First-principles data

Task: estimate the PBEsol on HSE06 bands+SOC result for rhombohedral GaNH₂ (space group R3m, rhombohedral) (remark: doubtful: the k-mesh, or the interpolation on it, may be too coarse).
Answer: electron mobility at 300 K (mean over directions) 135.0 cm²/(V s) and electron mobility at 300 K (in the basal plane) 139.8 cm²/(V s)

Q: What does PBEsol on HSE06 bands+SOC give for cubic BeTe (space group F4̄3m, cubic) (+0.75% [001] uniaxial strain)?
A: The electron mobility at 300 K (mean over directions) is 372.8 cm²/(V s), the electron mobility at 300 K (along the stress) is 505.1 cm²/(V s), the electron mobility at 300 K (across the stress, on average) is 306.7 cm²/(V s), the hole mobility at 300 K (mean over directions) is 499.5 cm²/(V s), the hole mobility at 300 K (along the stress) is 478.8 cm²/(V s) and the hole mobility at 300 K (across the stress, on average) is 509.8 cm²/(V s).
Experimentally, unstrained BeTe (zincblende, F-43m) has a hole mobility of 20 cm²/(V s) (298 K).